DFT results

Sn2Pd3Ba [No. 191] by r2SCAN meta-GGA => electrons per atom (filled shells, Sn 5p) 2.9, band centre from the Fermi level (filled shells, Sn 5p) -3.33 eV
Sn2Rh2SrBa [No. 99] by r2SCAN meta-GGA => electrons per atom (filled shells, Sn 5p) 3.2, band centre from the Fermi level (filled shells, Sn 5p) -2.65 eV
C12H12BiCl3N2 [No. 2] by r²SCAN+rVV10 => electrons per atom (filled shells, Bi 6s) 2.0, band centre from the valence band top (filled shells, Bi 6s) -8.63 eV, electrons per atom (filled shells, Bi 6p) 1.5, band centre from the valence band top (filled shells, Bi 6p) -3.07 eV, electrons per atom (filled shells, Cl 3p) 5.5, band centre from the valence band top (filled shells, Cl 3p) -1.57 eV
GaInV4C2 [No. 187] by r2SCAN meta-GGA => electrons per atom (filled shells, V 3d) 3.9, band centre from the Fermi level (filled shells, V 3d) -2.59 eV, electrons per atom (filled shells, In 5s) 1.1, band centre from the Fermi level (filled shells, In 5s) -6.29 eV, electrons per atom (filled shells, In 5p) 2.3, band centre from the Fermi level (filled shells, In 5p) -3.85 eV
Zn3V2Zr4C3 [No. 15] by r2SCAN meta-GGA => electrons per atom (filled shells, Zr 4d) 3.1, band centre from the Fermi level (filled shells, Zr 4d) -2.50 eV, electrons per atom (filled shells, V 3d) 3.9, band centre from the Fermi level (filled shells, V 3d) -2.09 eV, electrons per atom (filled shells, Zn 3d) 9.9, band centre from the Fermi level (filled shells, Zn 3d) -7.15 eV
PdFeLaSi2 [No. 119] by r2SCAN meta-GGA => electrons per atom (filled shells, Pd 4d) 9.2, band centre from the Fermi level (filled shells, Pd 4d) -3.91 eV, electrons per atom (filled shells, Si 3p) 3.0, band centre from the Fermi level (filled shells, Si 3p) -3.18 eV
Zr15VO32 [P1] by r²SCAN+U => electrons per atom (filled shells, Zr 4d) 1.7, band centre from the valence band top (filled shells, Zr 4d) -4.21 eV, electrons per atom (filled shells, V 3d) 2.9, band centre from the valence band top (filled shells, V 3d) -3.20 eV, electrons per atom (filled shells, O 2p) 4.9, band centre from the valence band top (filled shells, O 2p) -3.24 eV
C10H4Cl4N2O2 [C2/c] by r²SCAN+rVV10 => electrons per atom (filled shells, N 2p) 3.6, band centre from the valence band top (filled shells, N 2p) -3.92 eV, electrons per atom (filled shells, Cl 3p) 5.0, band centre from the valence band top (filled shells, Cl 3p) -2.88 eV